Simulation summary

Formula; Space group; Functional; Result
orthorhombic Nb2O5 (niobium oxide); Pmma, #51; DFT-PBEsol; volume of the conventional unit cell (Z = 2) 173.2 Å³
rhombohedral In5PAs2Sb2; R3m, #160; DFT-PBE; "conventional cell volume (hexagonal axes) 949.3 Å³; number of formula units Z 3; volume per atom 31.64 Å³"
orthorhombic EuMgH4 (europium magnesium hydride); Cmc21, #36; DFT-r2SCAN; cell volume V (Z = 4) 280.6 Å³
tetragonal CaFeIrSi2 (calcium iron iridium silicide); I-4m2, #119; DFT-r2SCAN; "volume of the conventional unit cell 162.5 Å³; number of formula units Z 2"
tetragonal Cr2VO6 (chromium vanadium oxide); P42/mnm, #136; DFT-r2SCAN; unit cell volume (18 atoms) 172.3 Å³
cubic Mn2CoSb (manganese cobalt antimonide); F-43m, #216; DFT-PBEsol; cell volume (Z = 4) 205.5 Å³
orthorhombic HfNi2Si2 (hafnium nickel silicide); Fmmm, #69; PET-OMAD-S (machine-learned potential); "cell volume 265.1 Å³; number of atoms in the cell 20"
hcp Al; P63/mmc, #194; MEAM (force field); "unit-cell volume 33.32 Å³; number of atoms in the cell 2"
tetragonal Sr-Pt-Pb compound Sr5Pt2Pb; I4/mcm, #140; DFT-r2SCAN; "cell volume V 1057 Å³; number of atoms in the cell 32"
tetragonal Hf3SbS; P4/nmm, #129; r2SCAN+D4; "cell volume V 205.1 Å³; number of atoms in the cell 10; volume per atom 20.51 Å³"
Pd2Zn3; R-3m; r2SCAN+SOC; volume of the unit cell (hexagonal axes, Z = 3) 210.7 Å³
monoclinic Co-Pt-Ni compound CoPt2Ni8; C2/m, #12; EAM (force field); unit cell volume (Z = 2) 249.5 Å³
Ta2Pd4Cu3; C2/m; PET-OMat-S (machine-learned potential); volume of the conventional unit cell (18 atoms) 262.3 Å³
trigonal ZrTi4HfN6 (zirconium titanium hafnium nitride); P3m1, #156; HSE12; "cell volume V 120.9 Å³; number of atoms in the cell 12"
Li3PSe4; I-42m; DFT-HSE06; cell volume (Z = 2) 367.2 Å³
tetragonal BaAgSF; P4/nmm, #129; LAK; "conventional cell volume 176.5 Å³; number of formula units Z 2"
MnHfTaO6; Pc; DFT-PBE; "unit cell volume 213.8 Å³; number of formula units Z 2"
cubic Li6MnCl8 (lithium manganese chloride); Fm-3m, #225; PET-OMat-S (machine-learned potential); "unit cell volume 1110 Å³; number of formula units Z 4"
V6W2Al; C2/m; DFT-r2SCAN; unit cell volume (18 atoms) 253.3 Å³
mohite (Cu2SnS3); -; optB86b-vdW; "unit-cell volume 483.8 Å³; number of formula units Z 4"
GeSi2O6; C2; MACE-MPA-0 (machine-learned potential); "volume of the conventional unit cell 244.8 Å³; number of formula units Z 2; volume per atom 13.60 Å³"
tetragonal Sr-Al-Bi compound SrAlBi2; P4/mmm, #123; DFT-r2SCAN; "cell volume V 118.4 Å³; number of formula units Z 1; volume per atom 29.59 Å³"
monoclinic SiGe3O8; C2, #5; DFT-PBE; unit cell volume (24 atoms) 372.6 Å³
Mn6Co2CN; P4/mmm; PET-OMat-S (machine-learned potential); "cell volume V 109.4 Å³; number of formula units Z 1"